Simulation summary

r2SCAN gives FeAsP (Pmn2$_{1}$) (remark: signs depend on the cell's orientation) a linear electrooptic coefficient r23 (ionic term) of -0.47 pm/V, a linear electrooptic coefficient r33 (ionic term) of -0.41 pm/V, a linear electrooptic coefficient r13 (ionic term) of -0.22 pm/V, a linear electrooptic coefficient r42 (ionic term) of -0.09 pm/V and a linear electrooptic coefficient r51 (ionic term) of 0.13 pm/V.
r2SCAN predicts that CaHfV$_{2}$O$_{8}$ (I$\bar{4}$m2) (remark: signs depend on the cell's orientation) has a linear electrooptic coefficient r13 (ionic term) of 3.45 pm/V and a linear electrooptic coefficient r51 (ionic term) of 2.27 pm/V.
r2SCAN gives Ag$_{2}$AlBSe$_{4}$ (I$\bar{4}$) (remark: signs depend on the cell's orientation) a linear electrooptic coefficient r41 (ionic term) of -0.85 pm/V, a linear electrooptic coefficient r63 (ionic term) of -0.43 pm/V, a linear electrooptic coefficient r51 (ionic term) of 0.28 pm/V and a linear electrooptic coefficient r13 (ionic term) of 0.02 pm/V.
r2SCAN gives BiGaTeO6 (P312) (remark: signs depend on the cell's orientation) a linear electrooptic coefficient r22 (ionic term) of 1.46 pm/V and a linear electrooptic coefficient r41 (ionic term) of -0.76 pm/V.
r2SCAN gives Sr2MgGe2O7 (P-421m) (remark: signs depend on the cell's orientation) a linear electrooptic coefficient r41 (ionic term) of 0.41 pm/V and a linear electrooptic coefficient r63 (ionic term) of -0.07 pm/V.
r2SCAN predicts that Li$_{3}$NbO$_{4}$ (Pmn2$_{1}$) (remark: signs depend on the cell's orientation) has a linear electrooptic coefficient r33 (ionic term) of 1.43 pm/V, a linear electrooptic coefficient r13 (ionic term) of 0.17 pm/V, a linear electrooptic coefficient r51 (ionic term) of 0.04 pm/V, a linear electrooptic coefficient r42 (ionic term) of -0.03 pm/V and a linear electrooptic coefficient r23 (ionic term) of -0.25 pm/V.